Computed values

KBaAgHfS$_{4}$ (P$\bar{4}$2c, No. 112) by MACE-MPA-0 (machine-learned potential) => volume of the unit cell (Z = 2) 460.7 Å³
MgCdSe$_{2}$ (P$\bar{4}$m2, No. 115) by DFT-PBEsol => volume of the unit cell (4 atoms) 108.6 Å³
Cs$_{2}$NaPO$_{4}$ (P2$_{1}$/m, No. 11) by DFT (r2SCAN) => volume of the unit cell 289.3 Å³, number of atoms in the cell 16
hcp cobalt (P6$_{3}$/mmc, No. 194) by DFT-PBEsol => volume of the unit cell (2 atoms) 20.62 Å³
Zr$_{2}$TiS$_{2}$Se$_{4}$ (P3m1, No. 156) by DFT (LDA) => volume of the unit cell 195.0 Å³, number of formula units Z 1, volume per atom 21.67 Å³
Pt$_{4}$SeS$_{3}$ (P$\bar{4}$m2, No. 115) by DFT (r2SCAN) => volume of the unit cell 155.0 Å³, number of formula units Z 1, volume per atom 19.37 Å³
CrFe3 (P4/mmm) by WC => volume of the unit cell (4 atoms) 44.24 Å³
HfV$_{3}$Si$_{4}$ (Pmm2, No. 25) by DFT-PBE => volume of the unit cell (8 atoms) 115.6 Å³
MgFeGeVO6 (P1) by r²SCAN+U => volume of the unit cell 100.7 Å³, number of formula units Z 1, volume per atom 10.07 Å³
AgMn$_{2}$GaTe$_{4}$ (I$\bar{4}$2m, No. 121) by DFT-PBEsol => volume of the unit cell 467.5 Å³, number of formula units Z 2, volume per atom 29.22 Å³
BaSrZr2O6 (Cmmm) by DFT-PBEsol => volume of the unit cell (20 atoms) 286.4 Å³, volume per atom 14.32 Å³
YRh$_{5}$As$_{2}$ (Immm, No. 71) by DFT (r2SCAN) => volume of the unit cell 258.7 Å³, number of formula units Z 2
RuSn$_{4}$ (Ccce, No. 68) by DFT-PBEsol => volume of the unit cell (Z = 4) 454.8 Å³
Cu$_{2}$NbO$_{3}$ (P$\bar{1}$, No. 2) by DFT (r2SCAN) => volume of the unit cell (72 atoms) 953.3 Å³
rhombohedral indium oxide by PET-OMat-S (machine-learned potential) => volume of the unit cell (hexagonal axes) 398.5 Å³, number of formula units Z 6, volume per atom 13.28 Å³
PbLa$_{2}$Nb$_{2}$O$_{9}$ (I4/mmm, No. 139) by DFT (r2SCAN) => volume of the unit cell (Z = 2) 392.9 Å³, volume per atom 14.03 Å³